Computed values

rVV10 run on trigonal HfZrS₂Te₂ in P3m1 finished: volume of the conventional unit cell = 165.1 Å³, number of formula units Z = 1
HSEsol run on tetragonal Cs₂CdSnSe₄ in I-42m finished: volume of the conventional unit cell (Z = 2) = 519.5 Å³
PET-MAD-S 1.6 (machine-learned potential) run on trigonal RbLiWO₄ in P31c finished: volume of the conventional unit cell (14 atoms) = 252.4 Å³
MACE-MPA-0 (machine-learned potential) run on YLuNb2O8 in P1 finished: volume of the conventional unit cell = 147.1 Å³, number of atoms in the cell = 12, volume per atom = 12.26 Å³